formula  space group  theory  result
La2Sc2O  P4/mmm  r2SCAN+rVV10  conventional cell volume (5 atoms) 119.1 Å³
Ba4AgAs  P2/m  r2SCAN+D3(BJ)  unit cell volume (6 atoms) 305.2 Å³; volume per atom 50.87 Å³
BaAl2Si2  I4/mmm  DFT-PBEsol  volume of the conventional unit cell (10 atoms) 212.6 Å³
BaVAsO6  P312  DFT-r2SCAN  volume of the unit cell (9 atoms) 123.7 Å³; volume per atom 13.74 Å³
Co4Ni  I4/m  DFT-r2SCAN  volume of the conventional unit cell (10 atoms) 107.0 Å³; volume per atom 10.70 Å³
Zn2SnSiO6  R3  MACE-MPA-0 (machine-learned potential)  conventional cell volume (hexagonal axes) 319.2 Å³; number of formula units Z 3; volume per atom 10.64 Å³
InGaAlAs3  Cm  MACE-MPA-0 (machine-learned potential)  unit cell volume 305.1 Å³; number of formula units Z 2
ScZr2Al  P4/mmm  SevenNet-l3i5 (machine-learned potential)  cell volume V 84.83 Å³; number of atoms in the cell 4; volume per atom 21.21 Å³
HfSn2SiO8  Cmmm  DFT-PBE  unit cell volume (Z = 2) 277.4 Å³
Ga3TeSe2  Cm  rVV10  unit cell volume 665.8 Å³; number of atoms in the cell 24; volume per atom 27.74 Å³
Nb2Co2GeTi  Pmc2_1  DFT-PBEsol  volume of the conventional unit cell (Z = 2) 170.4 Å³; volume per atom 14.20 Å³
AuI  P4_2/ncm  MACE-MPA-0+D3(BJ) (machine-learned potential)  unit cell volume (Z = 4) 252.9 Å³
rhombohedral SbI3  R-3  PBE+D3  conventional cell volume (hexagonal axes) 969.6 Å³; number of formula units Z 6
Sn5Ge4Pb3  P3m1  SCAN+rVV10  unit cell volume 379.4 Å³; number of atoms in the cell 12
Cd2AsI  P3m1  PBE+D3(BJ)  unit cell volume 132.7 Å³; number of formula units Z 1
SrPdN  P42/mmc  r2SCAN+rVV10  unit cell volume 110.9 Å³; number of formula units Z 2; volume per atom 18.49 Å³
Li2PdCl5  C2/m  r2SCAN+rVV10  unit cell volume (Z = 2) 323.8 Å³; volume per atom 20.24 Å³
W8NbMo  P-1  BEEF-vdW  conventional cell volume 163.2 Å³; number of formula units Z 1; volume per atom 16.32 Å³
K2Zn2MnS4  C2/m  DFT-r2SCAN  cell volume V 399.2 Å³; number of formula units Z 2
PdPtCo2O4  C2/m  PET-OMAD-S (machine-learned potential)  cell volume V (16 atoms) 160.9 Å³
InGaSe2  P-3m1  PET-OMat-S+D3(BJ) (machine-learned potential)  unit-cell volume 216.0 Å³; number of formula units Z 2
Pb4CdHgS4Se2  P1  DFT (LDA)  unit-cell volume 295.3 Å³; number of formula units Z 1
NaGaO2  R-3m  DFT-r2SCAN  cell volume V (hexagonal axes, Z = 3) 122.6 Å³
RaCdO2  I4/mcm  DFT-r2SCAN  unit cell volume (Z = 4) 305.1 Å³
In2AlGaSe4  C2  DFT-PBEsol  cell volume 398.8 Å³; number of atoms in the cell 16; volume per atom 24.93 Å³
In5SbAs4  Cm  DFT-PBE  unit cell volume 618.1 Å³; number of atoms in the cell 20
famatinite InGa3As4  -  r2SCAN+rVV10  volume of the unit cell 380.8 Å³; number of formula units Z 2
HfInN2  P4/mmm  DFT-PBEsol  unit cell volume 48.88 Å³; number of formula units Z 1; volume per atom 12.22 Å³
TbTe  Fm-3m  MACE-MPA-0 (machine-learned potential)  volume of the conventional unit cell 235.8 Å³; number of formula units Z 4
LiTi2Ta2N5  R-3m  DFT-r2SCAN  unit cell volume (hexagonal axes, Z = 3) 300.3 Å³; volume per atom 10.01 Å³
RhPt2Sn  P4/mmm  DFT-PBEsol  volume of the conventional unit cell 62.46 Å³; number of atoms in the cell 4; volume per atom 15.61 Å³
τ-boride Ni21Sn2B6  -  DFT-r2SCAN  volume of the conventional unit cell (116 atoms) 1153 Å³